PdAu8 (I4/mmm) was studied in r²SCAN, where its energy above the ground-state hull equals 0.0 meV atom⁻¹, its cohesion energy equals 3.54 eV per atom, its DOS at the Fermi level equals 0.28 per eV per atom, its unrenormalized Sommerfeld coefficient γ0 equals 5.85 mJ/(mol K²), its crystal density equals 18.04 g/cm³ and its DFT+SOC formation energy equals -0.048 eV per atom. Rh3B2 (R-3c) was studied in r²SCAN, where its energy above the ground-state hull equals 42 meV atom⁻¹, its cohesion energy equals 6.07 eV per atom, its DOS at the Fermi level equals 0.39 per eV per atom, its unrenormalized Sommerfeld coefficient γ0 equals 4.55 mJ/(mol K²) and its crystal density equals 9.62 g/cm³. MnFe15 (Pm-3m) was studied in r²SCAN, where its energy above the ground-state hull equals 25 meV atom⁻¹, its cohesion energy equals 4.55 eV per atom, its DOS at the Fermi level equals 0.52 per eV per atom, its unrenormalized Sommerfeld coefficient γ0 equals 19.5 mJ/(mol K²) and its crystal density equals 7.87 g/cm³. Within r²SCAN, CeMgPt (P-62m) is found to have an energy above the ground-state hull of 0.0 meV atom⁻¹, a cohesion energy of 4.70 eV per atom, a DOS at the Fermi level of 1.15 per eV per atom, an unrenormalized Sommerfeld coefficient γ0 of 8.16 mJ/(mol K²), a crystal density of 8.75 g/cm³ and a DFT+SOC formation energy of -0.896 eV per atom.